DFT results

Within r2SCAN+U, double perovskite Ba2NiMoO6 (Fm-3m, #225) (at 300 K) is found to have a cubic forces at classical thermal displacements percent of harmonic of 15, a four phonon percent of heat carrying phonons scattering of 7 and a tunnelling percent of conductivity of 5.

Within DFT-r2SCAN, TiW2Au (P4/nmm) is found to have a volume of 16.2 Å³/atom.

Within r2SCAN+rVV10, Ba4CaS5 (R-3m, #166) is found to have a field gradient Vzz (Ca) of 1.22 ×10²¹ V/m², a field gradient's asymmetry (Ca) of 0.00, a quadrupole coupling size (Ca) of 1.20 MHz and a highest NQR line (Ca) of 0.258 MHz.

MgTi3Ir4 (R-3m, #166) was studied in DFT-r2SCAN, where its absorption of a small sphere in water (400 to 700 nm) equals 8.9 μm²/μm³ and its absorption of a small sphere in water (700 to 1350 nm) equals 4.4 μm²/μm³.

Within DFT-r2SCAN, La3BiO4Se3 (Amm2, #38) (remark: signs depend on the cell's orientation) is found to have a Pockels coefficient (r42) of -25.5 pm/V, a Pockels coefficient (r13) of -10.4 pm/V, a Pockels coefficient (r51) of -6.37 pm/V, a Pockels coefficient (r23) of -3.97 pm/V and a Pockels coefficient (r33) of -3.51 pm/V.

Within r2SCAN+rVV10, UCdBi2 (P4/mmm, #123) is found to have a unscreened plasma energy of free electrons of 4.10 eV, a lowest plasmon of 13.99 eV, a plasmonic quality −ε1/ε2 at 633 nm of 0.32, a sunlight absorbed by an opaque piece of 36 %, a daylight through a 10 nm film of 28 % and a mean interband ε2 from 800 to 2500 nm of 56.

Within DFT-r2SCAN, Ti2Pd2InAl (P-6m2) is found to have a volume of 16.4 Å³/atom.

CrNi12Sb3 (P4/mmm) was studied in DFT-r2SCAN, where its states at the Fermi level per eV per atom of its element (Cr 3d) equals 1.82, its states at the Fermi level per eV per atom of its element (Ni 3d) equals 0.67, its states at the Fermi level per eV per atom of its element (Sb 5s) equals 0.016 and its states at the Fermi level per eV per atom of its element (Sb 5p) equals 0.32.

Within r2SCAN with spin–orbit coupling, hole transport in MgTa2O6 (Pbcn, #60) is found to have a Seebeck coefficient at 900 K (doping 1e+18 per cm³) of 869 μV/K, a Seebeck coefficient at 900 K (doping 1e+19 per cm³) of 671 μV/K, a Seebeck coefficient at 900 K (doping 1e+20 per cm³) of 473 μV/K and a Seebeck coefficient at 900 K (doping 1e+21 per cm³) of 276 μV/K.

ramsdellite MnO2 (Pnma) was studied in r2SCAN+U, where its elastic constant (C11) equals 294 GPa, its elastic constant (C12) equals 115 GPa, its elastic constant (C13) equals 139 GPa, its elastic constant (C22) equals 438 GPa, its elastic constant (C23) equals 71.4 GPa and its elastic constant (C33) equals 138 GPa.

Within DFT-r2SCAN, SrAu4Sb4 (I4/m) (remark: doubtful: it includes the strain energy of another functional's geometry) is found to have an energy of formation of -0.31 eV/atom.

L10 CoPt (P4/mmm, #123) was studied in DFT-PBEsol, where its current weighted mean free path at 300 K equals 32 nm and its currents spin polarisation towards the majority equals 69 %.

Within DFT-r2SCAN, Ti3Cu2Ga4 (C2/m, #12) is found to have an interband ε2 (3 eV) of 13 and an interband ε2 (5 eV) of 18.

Ra3In2O5F2 (I4/mmm, #139) was studied in DFT-r2SCAN, where its energy above hull equals 0.0 meV/atom, its cohesive energy equals 4.80 eV/atom, its density equals 8.12 g/cm³ and its formation energy with spin-orbit coupling equals -2.706 eV/atom.

Within PET-MAD-S 1.6 (machine-learned potential), CaZn3Au4 (P4/mmm, #123) is found to have a volume of 17.6 Å³/atom.

Within DFT-r2SCAN, a Ce3Ga(1 1 0) slab (Pm-3m, #221) (terminated by a half-occupied layer of Ce, with CeGa beneath) is found to have a moment within spheres of topmost atoms (Ce) of 0.85 μB.

Rh4Zn3Si (I4/mmm, #139) was studied in DFT-r2SCAN, where its bulk modulus equals 213 GPa.

Zr2Ti2In3 (Cmmm) was studied in DFT-r2SCAN, where its volume equals 20.7 Å³/atom.

Within DFT-r2SCAN, NbIrGa (P-6m2, #187) is found to have a states at the Fermi level per eV per atom of its element (Nb 4d) of 0.61, a states at the Fermi level per eV per atom of its element (Ir 5d) of 0.27, a states at the Fermi level per eV per atom of its element (Ga 4s) of 0.016 and a states at the Fermi level per eV per atom of its element (Ga 4p) of 0.16.

Electron transport in MoO3 (Cmcm, #63) was studied in HSE06 with spin–orbit coupling, where its Seebeck coefficient at 900 K (doping 1e+18 per cm³) equals -565 μV/K, its Seebeck coefficient at 900 K (doping 1e+19 per cm³) equals -390 μV/K, its Seebeck coefficient at 900 K (doping 1e+20 per cm³) equals -200 μV/K and its Seebeck coefficient at 900 K (doping 1e+21 per cm³) equals -54 μV/K.

Cs3K2CuSb2 (R-3m, #166) was studied in r2SCAN+rVV10, where its volume equals 38.9 Å³/atom.

W2NiAl3 (R-3m) was studied in DFT (LDA) (remark: doubtful: it includes the strain energy of another functional's geometry), where its energy of formation equals -0.28 eV/atom.

Within r2SCAN with spin–orbit coupling, MnFe2Co3 (P4/mmm, #123) is found to have a magnetic anisotropy constant of -0.055 MJ/m³, a magnetic anisotropy energy of -0.0039 meV per magnetic atom and a spin magnetisation of 2.36 T.

Within DFT-PBEsol, B7N6As (R3m, #160) is found to have a density of states within about 0.4 eV of the Fermi level of 0.062 states/eV per atom.

C8H16N6O6S2 (P-1) was studied in r2SCAN+rVV10, where its mean Bader basin volume (C) equals 9.1 Å³, its mean Bader basin volume (H) equals 3.5 Å³, its mean Bader basin volume (O) equals 17.7 Å³, its mean Bader basin volume (N) equals 16.4 Å³ and its mean Bader basin volume (S) equals 5.2 Å³.

Within r2SCAN with HSE06 band edges, the Fe_Zn defect in 4H-ZnS (P6_3mc, #186) (site 2a at 0 0 0, in the growth that favours it most) is found to have a formation energy with Fermi level at valence band top (charge +1) of -0.83 eV, a formation energy with Fermi level at valence band top (charge 0) of 0.26 eV and a formation energy with Fermi level at valence band top (charge -1) of 3.15 eV.

Within PBEsol+DMFT, Pb2YFe3O8 (P4/mmm, #123) (on the lattice of Ba2YFe3O8) is found to have a computed band gap of 1.67 eV.

Within DFT-HSE06, a Rb2ZnAsH(1 0 0) slab (P2_1/m, #11) (13.4 Å film) is found to have a computed smallest direct gap of 1.918 eV.

Ta4SiC2 (Cmcm, #63) was studied in DFT-r2SCAN, where its nearest neighbours (Ta–C) equals 2.14 Å and its nearest neighbours (Ta–Si) equals 2.51 Å.

Within HISS, BaHgZn2 (R3m) (on the lattice of BaMgZn2) is found to have a density of states within about 0.2 eV of the Fermi level of 0.595 states/eV per atom and a mean Fermi velocity of 5.209 10⁵ m/s.

Within DFT-r2SCAN, TiNiAs2 (Pnma, #62) is found to have an electrons per atom (filled shells, As 4p) of 3.7 and a band centre from the Fermi level (filled shells, As 4p) of -3.89 eV.

Mg2AgAu9 (P4/mmm, #123) was studied in DFT-r2SCAN, where its nearest neighbours (Mg–Au) equals 2.87 Å, its nearest neighbours (Au–Au) equals 2.89 Å and its nearest neighbours (Ag–Au) equals 2.90 Å.